First-principles data

Formula; Space group; System; Method; Result
Fe6O5F7; #1; -; r2SCAN+U; magnetic moment per atom 0.06 μB/atom
Ba2OSe; Pmn21; F on Se's site; DFT-HSE06; "(0/+) thermodynamic transition level above the valence band edge 2.87 eV; (0/+) thermodynamic transition level below the conduction band edge 0.03 eV"
CoCrS3; #11; -; DFT-r2SCAN; "Cr quadrupolar coupling magnitude 5.60 MHz; highest-frequency Cr NQR line 2.81 MHz"
CuSe2O5; C2/c; -; r2SCAN+rVV10; "phonon cutoff frequency 885 1/cm; frequency of the uppermost LO branch as q → 0 876 1/cm; phonon band center 358 1/cm; Debye temperature from the mean phonon frequency 687 K; largest frequency gap in the phonon band structure 142 1/cm; ZPE 66.6 meV per atom"
FeRh4AgGa2; #123; -; DFT-r2SCAN; "interband contribution to ε_2 at 3 eV 16; interband contribution to ε_2 at 5 eV 7.0"
Ca3Ag2Si4O14; #15; -; DFT-r2SCAN; formation energy per atom -2.50 eV per atom
BaSnO3; #166; -; DFT-r2SCAN; energy spacing of the two uppermost valence bands 0.01 eV
LiCd2AlTe4; #82; -; r2SCAN+rVV10; "11 component of the elastic stiffness tensor in Voigt notation 49.3 GPa; 12 component of the elastic stiffness tensor in Voigt notation 32.2 GPa; 13 component of the elastic stiffness tensor in Voigt notation 30.6 GPa; 33 component of the elastic stiffness tensor in Voigt notation 48.9 GPa; 44 component of the elastic stiffness tensor in Voigt notation 18.4 GPa; 66 component of the elastic stiffness tensor in Voigt notation 21.5 GPa"